Formula, Symmetry, Case, Functional, Orientationally averaged effective hole mass (harmonic average) [m₀]
orange mercuric iodide, I4₁/amd, "sheet, 2 ML", rVV10, 0.784